First-principles data

AsBr₂Ca₄P [No. 10]; r2SCAN meta-GGA; lowest optical phonon at the zone centre (negative if imaginary) 64.38 cm⁻¹; mean electronic relative permittivity 5.187; long-wavelength refractive index (mean over directions) 2.277